Simulation summary

| Formula | Space group | Method | Remark | Largest atomic moment [μB] | Magnetisation [T] | Lead of parallel spins over the best other order [meV per magnetic atom] |
|---|---|---|---|---|---|---|
| Li2FeTcO6 | No. 148 | r2SCAN+U | - | 3.93 | 0.00 | -58 |
| NiFeSe4 | No. 14 | r2SCAN+rVV10 | - | 1.14 | 0.00 | -74 |
| SmMoO3 | No. 62 | DFT (r2SCAN) | 4f moments left out | 1.49 | 0.00 | -169 |
| NaAgPO4 | No. 49 | DFT (r2SCAN) | - | 0.39 | 0.00 | -60.5 |